DFT results

Crystal & Functional & Work of separation [J/m²] & Shortest distance across [Å] & Contact potential [eV] \\
\hline
Ni₃Si(111) [Pm3̄m]/LaPd₃(110) [Pm3̄m], fit 3 & r2SCAN+rVV10 & 3.24 & 2.35 & 1.01 \\